Calculations on PdIn$_2$SiSe$_6$ in P-1, No. 2 with r2SCAN+rVV10 yield a formation enthalpy of -0.54 eV atom⁻¹.
With rVV10, we obtain for an ultrathin sheet of SrH$_2$S$_2$ (parallel-stacked bilayer, H on top of S) an electron affinity χ of 1.80 eV.
Calculations on IrSbP in P21/c (+1.6% biaxial strain in the (001) plane, other dimensions held) with DD-RSH-CAM yield a calculated electronic band gap of 1.19 eV.
With LDA (VWN), we obtain for NbCu in P2/m, No. 10 an average DOS within approximately ±0.2 eV of the Fermi level of 0.877 states/eV per atom.
Calculations on TiGeO4 in Cmmm with r2SCAN meta-GGA yield an average Ti vibrational frequency ω$_{av}$ of 305 1/cm, an average Ge vibrational frequency ω$_{av}$ of 266 1/cm and an average O vibrational frequency ω$_{av}$ of 483 1/cm.
With r2SCAN+rVV10, we obtain for PdTe$_2$ in C2/m, No. 12 a density of states at the Fermi energy including spin-orbit interaction of 0.48 per eV per atom.
With r2SCAN meta-GGA, we obtain for YNiAl$_2$ in Cmcm, No. 63 an electric field gradient (EFG) V$_{zz}$ at aluminum nuclei of 2.22 ×10²¹ V/m², an Al quadrupolar asymmetry parameter η$_Q$ of 0.15, an absolute value of eQV_zz/h at the aluminum nucleus of 7.86 MHz and a highest ν$_{NQR}$(Al) of 2.35 MHz.
Calculations on Rb$_4$CuAgP$_2$ in C2/m, No. 12 with r2SCAN+rVV10 yield a volume of 29.4 Å³ per atom.
With r2SCAN meta-GGA, we obtain for YbBi2O4Cl in P4/mmm an in-plane (ab) electron effective mass of 23 m_0.
Calculations on Ta$_3$NbGe$_2$C$_2$ in P3m1, No. 156 with r2SCAN meta-GGA yield an electric field gradient (EFG) V$_{zz}$ at niobium nuclei of 0.22 ×10²¹ V/m², a Nb quadrupolar asymmetry parameter η$_Q$ of 0.00, an absolute value of eQV_zz/h at the niobium nucleus of 1.72 MHz and a highest ν$_{NQR}$(Nb) of 0.287 MHz.
With r2SCAN meta-GGA, we obtain for Cu$_2$MnHfS$_4$ in I-42m, No. 121 a mean Bader basin volume V$_{Bader}$ of Cu of 13.9 Å^3, a mean Bader basin volume V$_{Bader}$ of Mn of 13.7 Å^3, a mean Bader basin volume V$_{Bader}$ of Hf of 15.0 Å^3 and a mean Bader basin volume V$_{Bader}$ of S of 26.3 Å^3.
Calculations on PbCr$_2$O$_6$ in P-31m, No. 162 with SevenNet-l3i5 (machine-learned potential) (remark: doubtful: it relaxed to a cell whose proportions differ from the given one's by over 8%) yield a minimum optical phonon frequency ω$_{min}$ at the Γ point (imaginary modes negative) of -78.67 1/cm.
Calculations on the (331) surface of FeN in F-43m (ending in Fe over N and, on the other side, ending in N over Fe) with r2SCAN meta-GGA yield a surface energy γ̄ (mean of top and bottom surfaces) of 1.75 J/m^2 and a mean tensile surface stress averaged over in-plane directions of 0.7 N/m.
Calculations on antisite Ba on the Tb sublattice ($\mathrm{Ba_{Tb}}$) in BaTb$_2$S$_4$ in Pnma, No. 62 (Wyckoff position 4c at (0.07, 0.25, 0.39), growth conditions giving the defect its lowest formation energy) with r2SCAN+rVV10 with HSE06 band edges (remark: further charges may be stable) yield a charge-state +1 formation energy (E$_F$ at the VB maximum) of 2.09 eV, a charge-state 0 formation energy (E$_F$ at the VB maximum) of 1.55 eV and a charge-state -1 formation energy (E$_F$ at the VB maximum) of 2.09 eV.
With r2SCAN meta-GGA, we obtain for Ta$_{70}$C$_{30}$ metallic glass (remark: a learned potential made the glass; this method failed its lab check) a κ$_{tot}$(300 K) of 4.32 W m-1 K-1, a charge-carrier thermal conductivity at 300 K of 3.81 W m-1 K-1 and a κ$_L$(300 K) of 0.51 W m-1 K-1.
With r2SCAN+rVV10, we obtain for MnGaSe3 in Cmc21 a net magnetic moment μ of 0.80 μ_B/atom.
With r2SCAN+U, we obtain for Cu$_5$FeSc$_6$O$_{13}$ in P3m1, No. 156 a modulus of elasticity in shear of 46 GPa and a Young's modulus of 126 GPa.
With r2SCAN meta-GGA, we obtain for La$_5$Co$_2$Al$_2$ in Pbam, No. 55 a net magnetic moment μ of 0.00 μ_B/atom.
Calculations on Ca$_3$Mg$_8$Zn$_3$ in Immm, No. 71 with r2SCAN meta-GGA yield a Fermi-level density of states of 0.54 per eV per atom.
Calculations on Zr$_2$Pd$_2$In in P4/mbm, No. 127 with r2SCAN meta-GGA yield an optical dielectric constant (real part, 633 nm) of 5.6 and an imaginary relative permittivity (2nk) at 633 nm of 22.
With r2SCAN+rVV10, we obtain for C$_{20}$H$_{14}$F$_2$ in P2$_1$/c, No. 14 a mean atoms-in-molecules (AIM) charge on C of 0.03 e, a mean atoms-in-molecules (AIM) charge on H of 0.05 e and a mean atoms-in-molecules (AIM) charge on F of -0.70 e.
Calculations on a Cl dopant on a Se site ($\mathrm{Cl_{Se}}$) in FeSbSe in P2$_1$/c, No. 14 with r2SCAN with HSE06 band edges yield a no. of unpaired electrons for defect charge +1 of 0.00 and a no. of unpaired electrons for defect charge 0 of 1.
With r2SCAN+rVV10, we obtain for W3MoTe2Se2S4 in P3m1 a volume of 20.4 Å³ per atom.
Calculations on a Mn dopant on a Mg site ($\mathrm{Mn_{Mg}}$) in Mg$_2$TeSe in I-42d, No. 122 with r2SCAN+rVV10 with HSE06 band edges (remark: further charges may be stable) yield an E$_{ZPL}$ (electron capture, initial charge +1) of 3.04 eV, a reorganisation energy λ for electron capture by a centre of charge +1 of 0.31 eV, an average phonon energy for electron capture in charge state +1 of 27 meV and a PL band maximum ħω_max for radiative capture of a CBM electron in charge state +1 of 2.73 eV.